Simulation summary

YPtSn (P-62m) was studied in DFT-r2SCAN, where its wavenumber shift per unit pressure of the highest-lying mode equals 2.7 cm-1/GPa, its mode Grüneisen parameter γ(ω_max) equals 1.71, its lowest mode gamma of vibrations at 50 cm-1 or higher equals 1.6 and its B equals 119 GPa.

Within PET-OMAD-S (machine-learned potential), a neutral Hf-on-Sc antisite in ScHfZr2N4 (P2/m) (32-atom cell, from the pure elements) is found to have a formation energy E_f of 0.49 eV.

Within r2SCAN shifted to the HSE06 gap, Cs2U3O8(TeO3)2 (P-1) is found to have a direct absorption onset at α = 1 μm⁻¹ of 4.17 eV, a theoretical blueshift of the absorption onset from the bandgap of 0.22 eV, a direct absorption onset at α = 10 μm⁻¹ of 4.66 eV, an α_dir(589 nm) of 0.00 per μm and an ideal solar cell efficiency η (thickness L = 0.5 μm, direct absorption) of 0.0 %.

Sc3Mg8 (R-3m) was studied in r2SCAN+rVV10, from the optical spectrum, where its intraband plasma frequency equals 3.01 eV.

Sc3Ga4Al2 (C2/m) was studied in DFT-r2SCAN, where its dNN(Ga–Al) equals 2.50 Å and its dNN(Sc–Ga) equals 2.87 Å.

Zr3AlC (Cmcm) was studied in DFT-r2SCAN, where its root-mean-square displacement of zirconium atoms along a at 298 K equals 0.063 Å, its r.m.s. amplitude of vibration of zirconium parallel to the b axis at 298 K equals 0.065 Å, its rms thermal displacement of Zr atoms parallel to c at 298 K equals 0.064 Å, its root-mean-square displacement of aluminum atoms along a at 298 K equals 0.093 Å, its r.m.s. amplitude of vibration of aluminum parallel to the b axis at 298 K equals 0.078 Å and its rms thermal displacement of Al atoms parallel to c at 298 K equals 0.072 Å.

Within r2SCAN+U, Mn2ZrGe4O12 (P4/nbm) (at 600 kelvin) is found to have a lattice thermal conductivity along the a axis of 2.3 W m-1 K-1, a lattice thermal conductivity κl in the b direction of 2.3 W m-1 K-1 and a lattice thermal conductivity along the c axis of 2.6 W m-1 K-1.

Ti4MoBi (C2/m) was studied in DFT-r2SCAN, where its Bi 6p electron count per atom (filled states) equals 3.7 and its bismuth 6p band centre (filled states only, Fermi level at zero) equals -3.93 eV.

Within DFT-r2SCAN, La2Pd3As (Fmmm) is found to have a ⟨ε2^inter⟩ (800–2500 nm) of 27.

gamma-In2Se3 (P6_1) was studied in r2SCAN with independent particles and HSE06's gap, at long wavelengths, where its long-wavelength birefringence in the independent-particle approximation equals 0.084 and its n(0) (IPA) equals 2.61.

C13H14N4OS (P2_1) was studied in r2SCAN+rVV10, where its atomic volume equals 9.3 Å³/atom.

I41md TaP(001) on Fm-3m ScSe(100) was studied in r2SCAN+rVV10, where its shortest distance across the interface equals 2.62 Å.

CePdGa (Pnma) was studied in DFT-r2SCAN, where its density ρ equals 8.36 g/cm³.

Zr2PtS4Se2 (P3m1) was studied in MACE-MPA-0+D3(BJ) (machine-learned potential), where its lowest Γ-point phonon frequency excluding acoustic modes (imaginary reported as negative) equals 20.65 cm-1.

BiCd2PaO6 (R3) was studied in DFT-r2SCAN, where its atomic volume equals 15.0 Å³/atom.

Within DFT-r2SCAN, Ta2Mn3Ge (P6_3/mmc) is found to have an unscreened plasma frequency of 2.57 eV, an rms band velocity at the Fermi level of 2.15 ×10⁵ m/s, a product of electrical resistivity ρ and carrier mean free path λ of 17.4 ×10⁻¹⁶ Ω m², a minimum plasma frequency of 2.52 eV, a maximum plasma frequency of 2.59 eV and a product of bulk resistivity and mean free path (ρ0λ) along the optimal axis of 16.4 ×10⁻¹⁶ Ω m².

Within DFT-r2SCAN, Mg6Pd10Cu (P-31m) is found to have a real part of the dielectric constant at a wavelength of 633 nm of -7.3 and an imaginary part of the relative permittivity at 633 nm of 14.

Within DFT-r2SCAN, Pr3Sn5 (Cmcm) is found to have a density ρ of 7.42 g/cm³.

SrCa3Cl8 (Pm-3m) was studied in DFT-PBEsol (remark: doubtful: the cell and its end members may not have kept one structure), where its SrCl2–CaCl2 mixing energy (Fm-3m endmembers as reference) equals 5.322 meV atom⁻¹.

hexagonal HgO was studied in DFT-HSE06, where its theoretical band-gap energy equals 2.42 eV. Experimentally, HgO (montroydite, Pnma) has a band gap of 1.9 eV.

Ga4Al5 (Cmmm) was studied in DFT-r2SCAN, where its maximum ρλ over the transport axes equals 8.33 ×10⁻¹⁶ Ω m².

Cu2HgGeSeTe3 (Cm) (+1.2% biaxial strain parallel to (001)) was studied in DFT-PBEsol, where its near-Fermi-level density of states (DOS, window half-width ≈ 0.2 eV) equals 0.080 states/eV per atom, its strain energy per atom equals 1.306 meV atom⁻¹ and its average in-plane stress (tensile positive) equals 0.678 GPa.

Within r2SCAN+U+rVV10, MnV5I12 (C2/m) is found to have an E_hull of 0.0 meV atom⁻¹, a density ρ of 5.14 g/cm³ and a spin-orbit-corrected formation energy per atom of -0.768 eV per atom.

Within DFT-r2SCAN, Na2CeMnS4 (Imma) is found to have an E_hull of 33 meV atom⁻¹, a cohesive energy Ec of 4.24 eV per atom and a density ρ of 3.57 g/cm³.

Within r2SCAN+rVV10, BiMgInBr6 (P-31c) is found to have a formation enthalpy of -1.07 eV per atom.

Within DFT-r2SCAN, V2Re(110) (P4_2/mnm) is found to have a surface formation energy of 2.85 J m-2.

Ba7Fe(BO3)6(100) (P-1) (B-terminated, with O beneath and, on the other side, Ba-terminated, with 2 O beneath) was studied in DFT-r2SCAN, where its average surface formation energy equals 0.68 J m-2 and its tensile surface stress averaged over both faces and all in-plane directions equals 0.5 N/m.

A fluorine dopant on an oxygen site in Ba2SrTeO6 (R-3) was studied in r2SCAN with HSE06 band edges, where its 0–0 transition energy for hole capture starting from charge state -1 equals 3.52 eV, its reorganization energy for hole capture by the q = -1 defect equals 1.49 eV, its mean phonon energy of the q → q + 1 hole-capture transition with q = -1 equals 53 meV, its lower-bound estimate of the Huang–Rhys parameter S for hole trapping in charge state -1 equals 28.4 and its photoluminescence peak energy for radiative recombination of a valence-band hole with the defect in charge state -1 equals 2.02 eV.

Within HSE06+D3(BJ), a zinc dopant on a boron site (site 1 of 3) in AlBN2 (Imm2) (12.5% Zn doping) (remark: doubtful: the cells may differ in a second way, such as a distortion that only some of them made, so their differences needn't come from the stated change) is found to have a theoretical largest eigenvalue gap in the neighborhood of the Fermi level of 2.538 eV.

Within DFT-r2SCAN, Ca2MnPt7P3 (I-4m2) is found to have a Mn 3d electron count per atom (filled states) of 5.4, a manganese 3d band centre (filled states only, Fermi level at zero) of -3.08 eV, a Pt 5d electron count per atom (filled states) of 9.0, a platinum 5d band centre (filled states only, Fermi level at zero) of -3.81 eV, a P 3p electron count per atom (filled states) of 3.8 and a phosphorus 3p band centre (filled states only, Fermi level at zero) of -4.99 eV.

Within DFT-r2SCAN, Ni2RhIr (Pmm2) is found to have a magnetic moment of 0.00 μB/atom.

Within PET-OMat-S (machine-learned potential), BeZnTe2 (P-4m2) is found to have a mean κ_lat (T = 300 K) of 17.14 W m-1 K-1, a κL (⊥ c, 300 K) of 18.10 W m-1 K-1, a c-axis lattice thermal conductivity at 300 K of 15.20 W m-1 K-1 and a mean κ_lat of the monoisotopic crystal at T = 300 K of 18.59 W m-1 K-1.